Simulation summary

- LuHOSe (space group No. 11): r²SCAN+D3(BJ) cell volume (8 atoms) 124.9 Å³
- BaMn$_{3}$Se$_{4}$ (space group No. 40): r²SCAN cell volume 891.2 Å³, number of atoms in the cell 32, volume per atom 27.85 Å³
- BiSb$_{3}$Te$_{6}$ (space group No. 11): GGA-PBEsol cell volume (Z = 2) 664.1 Å³
- CaGaPO (space group No. 156): PET-MAD-S 1.6 (machine-learned potential) cell volume (Z = 1) 70.69 Å³
- In2ZrF6 (space group P-3m1): rVV10 cell volume 158.9 Å³, number of atoms in the cell 9, volume per atom 17.66 Å³
- ordered Cs$_{0.5}$Rb$_{0.5}$Br$_{2}$ (space group No. 12): GGA-PBEsol cell volume 1015 Å³, number of atoms in the cell 24
- InAlPSb (space group No. 160): SevenNet-0 (machine-learned potential) cell volume (hexagonal axes, 12 atoms) 340.7 Å³, volume per atom 28.39 Å³
- Ge$_{3}$SeTe$_{2}$ (space group No. 164): GGA-PBEsol cell volume 145.4 Å³, number of formula units Z 1
- Ta$_{3}$Nb$_{2}$ (space group No. 166): OFR2 cell volume (hexagonal axes) 265.8 Å³, number of formula units Z 3, volume per atom 17.72 Å³
- Na3LiI4 (space group P-43m): PW91 cell volume 343.4 Å³, number of formula units Z 1
- PuPt2 (space group Fd-3m): r²SCAN cell volume (24 atoms) 456.9 Å³, volume per atom 19.04 Å³
- NiAl$_{2}$ (space group No. 63): HSE12s cell volume 157.3 Å³, number of formula units Z 4, volume per atom 13.11 Å³